First-principles data

- zircon-type CaCrO4(110)/tetragonal LuVO4(110) interface, fit 2: r²SCAN+rVV10 with HSE06 band edges valence band offset of CaCrO4 with respect to LuVO4 -0.220 eV, conduction band offset of CaCrO4 with respect to LuVO4 -1.08 eV
- P-3m1 MgCl2(0001) on P63/mmc WSe2(0001): r²SCAN+rVV10 with HSE06 band edges valence band offset of MgCl2 with respect to WSe2 -3.89 eV, conduction band offset of MgCl2 with respect to WSe2 1.69 eV
- cubic CaSe(100)/cubic BaZrO3(100) interface: r²SCAN+rVV10 with HSE06 band edges valence band offset of CaSe with respect to BaZrO3 2.29 eV, conduction band offset of CaSe with respect to BaZrO3 0.457 eV
- cubic CsCl(110)/orthorhombic Sr3GeO(100) interface: r²SCAN+rVV10 with HSE06 band edges valence band offset of CsCl with respect to Sr3GeO -5.56 eV, conduction band offset of CsCl with respect to Sr3GeO 0.371 eV
- cubic InP(100)/tetragonal Hg2GeSe4(001) interface: r²SCAN+rVV10 with HSE06 band edges valence band offset of InP with respect to Hg2GeSe4 1.12 eV, conduction band offset of InP with respect to Hg2GeSe4 1.38 eV
- 4H SiC(11-20)/monoclinic Ta2O5(100) interface: r²SCAN+rVV10 with HSE06 band edges valence band offset of SiC with respect to Ta2O5 2.05 eV, conduction band offset of SiC with respect to Ta2O5 0.50 eV
- half-Heusler NbFeSb(100)/orthorhombic RuP2(101) interface: r²SCAN+rVV10 with HSE06 band edges valence band offset of NbFeSb with respect to RuP2 -0.42 eV, conduction band offset of NbFeSb with respect to RuP2 -0.21 eV
- α-Li3N(10-10)/trigonal Si3N4(10-10) interface: r²SCAN+rVV10 with HSE06 band edges valence band offset of Li3N with respect to Si3N4 1.90 eV, conduction band offset of Li3N with respect to Si3N4 -2.23 eV
- monoclinic ZrO2(11-1)/cubic K2PdCl6(100) interface: r²SCAN+rVV10 with HSE06 band edges valence band offset of ZrO2 with respect to K2PdCl6 0.82 eV, conduction band offset of ZrO2 with respect to K2PdCl6 3.88 eV
- cubic NaF(100)/SiO2(001) [P41212] interface: r²SCAN+rVV10 with HSE06 band edges valence band offset of NaF with respect to SiO2 -0.01 eV, conduction band offset of NaF with respect to SiO2 1.27 eV
- hexagonal BN(0001)/trigonal BaMg2Bi2(0001) interface: r²SCAN+rVV10 with HSE06 band edges valence band offset of BN with respect to BaMg2Bi2 -3.61 eV, conduction band offset of BN with respect to BaMg2Bi2 1.33 eV
- half-Heusler YPtSb(110)/tetragonal Pb2ZrTiO6(100) [perovskite (110)] interface: r²SCAN+rVV10 with HSE06 band edges valence band offset of YPtSb with respect to Pb2ZrTiO6 2.90 eV
- cubic CdSe(110)/trigonal Te(10-10) interface, fit 2: r²SCAN+rVV10 with HSE06 band edges valence band offset of CdSe with respect to Te -1.27 eV, conduction band offset of CdSe with respect to Te -0.295 eV
- cubic AlAs(110)/tetragonal CuInS2(110) interface: r²SCAN+rVV10 valence band offset of AlAs with respect to CuInS2 -0.19 eV
- tetragonal SrMoO4(001)/tetragonal WO3(001) interface: r²SCAN+rVV10 with HSE06 band edges valence band offset of SrMoO4 with respect to WO3 -0.224 eV, conduction band offset of SrMoO4 with respect to WO3 3.29 eV
- P-3m1 CaCd2As2(0001) on P63mc CdSe(0001)A: r²SCAN+rVV10 with HSE06 band edges valence band offset of CaCd2As2 with respect to CdSe 1.27 eV, conduction band offset of CaCd2As2 with respect to CdSe 0.722 eV
- hexagonal GaN(10-10)/cubic MgTe2(100) interface: r²SCAN+rVV10 with HSE06 band edges valence band offset of GaN with respect to MgTe2 -1.69 eV, conduction band offset of GaN with respect to MgTe2 -0.23 eV
- Fd-3m La2Hf2O7(110) on R3m GeTe(11-20), fit 2: r²SCAN+rVV10 with HSE06 band edges valence band offset of La2Hf2O7 with respect to GeTe -3.34 eV, conduction band offset of La2Hf2O7 with respect to GeTe 1.86 eV
- tetragonal SnO(001)/hexagonal WS2(0001) interface: r²SCAN+rVV10 with HSE06 band edges valence band offset of SnO with respect to WS2 0.98 eV, conduction band offset of SnO with respect to WS2 -0.28 eV
- I4/mmm Bi2O2Se(103) on R-3 Ba2BiSbO6(11-20): r²SCAN+rVV10 with HSE06 band edges valence band offset of Bi2O2Se with respect to Ba2BiSbO6 0.51 eV
- cubic SrTe(100)/orthorhombic Ta3I7(001) interface: r²SCAN+rVV10 with HSE06 band edges valence band offset of SrTe with respect to Ta3I7 0.971 eV, conduction band offset of SrTe with respect to Ta3I7 1.93 eV
- orthorhombic inverse perovskite Sr3SiO(100)/γ-Sr2GeSe4(010) interface: r²SCAN+rVV10 with HSE06 band edges valence band offset of Sr3SiO with respect to Sr2GeSe4 2.40 eV, conduction band offset of Sr3SiO with respect to Sr2GeSe4 0.45 eV
- sulvanite-type Cu3TaTe4(100)/emplectite BiCuS2(001) interface: r²SCAN+rVV10 with HSE06 band edges valence band offset of Cu3TaTe4 with respect to BiCuS2 1.00 eV, conduction band offset of Cu3TaTe4 with respect to BiCuS2 1.43 eV
- cubic GaP(110)/tetragonal AlInP2(100) [zincblende (110)] interface: r²SCAN+rVV10 (remark: not checked against measurements) valence band offset of GaP with respect to AlInP2 0.10 eV, conduction band offset of GaP with respect to AlInP2 0.07 eV
- P21/c SrBiO3(10-1) on Fm-3m SrCl2(110): r²SCAN+rVV10 with HSE06 band edges valence band offset of SrBiO3 with respect to SrCl2 2.39 eV, conduction band offset of SrBiO3 with respect to SrCl2 -3.17 eV
- I4/mmm Rb2HgO2(001) on P-3m1 La2O3(0001): r²SCAN+rVV10 with HSE06 band edges valence band offset of Rb2HgO2 with respect to La2O3 2.27 eV, conduction band offset of Rb2HgO2 with respect to La2O3 0.39 eV
- P21/c HfO2(10-1) on P4/ncc Sr3SiO5(100), fit 2: r²SCAN+rVV10 with HSE06 band edges valence band offset of HfO2 with respect to Sr3SiO5 -1.10 eV, conduction band offset of HfO2 with respect to Sr3SiO5 -1.05 eV
- cubic Y2O3(110)/bixbyite Lu2O3(110) interface: r²SCAN+rVV10 with HSE06 band edges valence band offset of Y2O3 with respect to Lu2O3 -0.33 eV, conduction band offset of Y2O3 with respect to Lu2O3 -0.37 eV
- orthorhombic perovskite BaTiO3(010)/orthorhombic P2O5(100) interface: r²SCAN+rVV10 with HSE06 band edges valence band offset of BaTiO3 with respect to P2O5 1.80 eV, conduction band offset of BaTiO3 with respect to P2O5 -2.30 eV
- Pnma YF3(101) on Fd-3m Ge(111): r²SCAN+rVV10 with HSE06 band edges valence band offset of YF3 with respect to Ge -6.66 eV, conduction band offset of YF3 with respect to Ge 2.98 eV
- tetragonal BaSrTi2O6(100) [perovskite (110)]/tetragonal HgCdTe2(100) [zincblende (110)] interface: r²SCAN+rVV10 with HSE06 band edges valence band offset of BaSrTi2O6 with respect to HgCdTe2 -2.58 eV, conduction band offset of BaSrTi2O6 with respect to HgCdTe2 0.293 eV
- rhombohedral KLaO2(0001)/tetragonal MgF2(100) interface, fit 3: r²SCAN+rVV10 with HSE06 band edges valence band offset of KLaO2 with respect to MgF2 8.39 eV, conduction band offset of KLaO2 with respect to MgF2 3.89 eV